Computed values

When CuAuF₆ [#148] is calculated with r2SCAN, the cell volume V (hexagonal axes) is 313.0 Å³ and the number of atoms in the cell is 24. We ran PET-OMAD-S (machine-learned potential) on Zr5C2N3 [R-3m] and found that its cell volume V (hexagonal axes) is 364.9 Å³, its number of formula units Z is 3 and its volume per atom is 12.16 Å³. When Cd₃HgS₂Se₂ [#156] is calculated with Stillinger-Weber (force field), the cell volume V is 210.7 Å³, the number of formula units Z is 1 and the volume per atom is 26.34 Å³. We ran r2SCAN on Cu₂GeS₃ [#44] and found that its cell volume V (12 atoms) is 219.6 Å³.